Calculated properties

1. NiPdAg2O4 [P2/m]: r2SCAN cell volume V (8 atoms) 100.3 Å³